DyMoO4F (space group P2_1/c) by DFT-r2SCAN => one-dimensional rms displacement of Dy atoms at 0 K 0.031 angstrom, one-dimensional rms displacement of Mo atoms at 0 K 0.034 angstrom, one-dimensional rms displacement of O atoms at 0 K 0.061 angstrom, one-dimensional rms displacement of F atoms at 0 K 0.063 angstrom